Computed values

tetragonal SrO2(001) deposited on rhombohedral GeTe(11-20) by r2SCAN+rVV10 => ideal work of separation (W_sep) 0.35 J/m², shortest distance across the interface 2.86 angstrom, interface dipole (ID) -0.40 eV
wurtz-stannite Cu2MgSiS4(110) deposited on cubic KHgF3(100) by r2SCAN+rVV10 => ideal work of separation (W_sep) 1.21 J/m², shortest distance across the interface 1.85 angstrom, interface dipole (ID) 0.06 eV
tetragonal ZnP2(001) deposited on cubic Rb2SnCl6(111), coincidence cell 2 by r2SCAN+rVV10 => ideal work of separation (W_sep) 0.215 J/m², shortest distance across the interface 2.69 angstrom, interface dipole (ID) 0.693 eV
NiAs-type RhTe(10-10) deposited on orthorhombic PdS2(001) by r2SCAN+rVV10 (remark: this method failed a lab check: work of separation) => ideal work of separation (W_sep) 0.38 J/m²
cubic Ge(100) deposited on layered antiperovskite Na4OI2(001) by r2SCAN+rVV10 => ideal work of separation (W_sep) 0.34 J/m², shortest distance across the interface 2.93 angstrom, interface dipole (ID) 0.94 eV
B2 TiTc(110) deposited on tetragonal Y2BiO2(103) by r2SCAN+rVV10 => ideal work of separation (W_sep) 2.24 J/m², shortest distance across the interface 2.06 angstrom, ΔΦ (TiTc relative to Y2BiO2) 0.912 eV
monoclinic SrBi2O4(100) deposited on cubic BN(100), coincidence cell 2 by r2SCAN+rVV10 => ideal work of separation (W_sep) 1.94 J/m², shortest distance across the interface 1.36 angstrom, interface dipole (ID) -2.56 eV
cubic Co2MnGa(110) deposited on cubic LaPt2(110) by r2SCAN+rVV10 => ideal work of separation (W_sep) 3.17 J/m², shortest distance across the interface 2.54 angstrom, ΔΦ (Co2MnGa relative to LaPt2) 1.48 eV